First-principles data

Calculations on trigonal W2TaSe2S4 in P3m1, no. 156 with r²SCAN+rVV10 yield a bulk modulus B of 36.1 GPa.

Calculations on cubic perovskite RuBaO3 with DFT-r2SCAN yield a bulk modulus B of 169 GPa.